compound & space group & method & E$_{f}$ [eV atom⁻¹] \\
\hline
Ag$_{2}$CuMnF$_{8}$ & I$\bar{4}$m2 & r2SCAN+U & -1.83 \\